Calculated properties

According to r2SCAN meta-GGA, ZrTa2C3 (P63/mmc) has a net magnetic moment of 0.00 μB/formula unit.
At the r2SCAN meta-GGA level, Li4MnNbW2O12 (P1) shows a net magnetic moment of 0.00 μB/formula unit.
At the r2SCAN+U level, trigonal Pu2RbBr6 (P-31m) shows a net magnetic moment of 11.00 μB/formula unit.
At the r2SCAN meta-GGA level, La12YIn3 (P4/mmm) shows a net magnetic moment of 0.52 μB/formula unit.